DFT results

r2SCAN+U predicts that the lanthanum chromium oxide LaCr3O6 in Cmcm (remark: the crystal is unstable) has an energy release (−ΔE) for reaction with water ice of 0.65 eV per molecule.